DFT results

Formula; Symmetry; Theory; Result
MgCdSn2As4; I-4; r2SCAN + SOC; "valence-band Δ_SO 0.31 eV; valence-band spin splitting 1 meV; valence-band spin-splitting strength α_v 0.09 eV Å; SOC-induced conduction-band spin splitting 0.00 meV; conduction band spin splitting parameter α_c 0.05 eV Å"
CuGaSnSe₄; I4̄; r2SCAN + SOC; "valence-band Δ_SO 0.20 eV; valence-band spin splitting 0.00 meV; SOC-induced conduction-band spin splitting 0.00 meV; conduction band spin splitting parameter α_c 0.19 eV Å"
half-Heusler TiPdSn; -; r2SCAN + SOC; "valence-band Δ_SO 0.097 eV; valence-band spin splitting 0.00 meV; SOC-induced conduction-band spin splitting 8 meV; conduction band spin splitting parameter α_c 0.19 eV Å"